First-principles data

Crystal; Space group; Method; g(EF) [per eV per atom]
Ba2CaAg3Sn4; P-4m2; r2SCAN; 0.61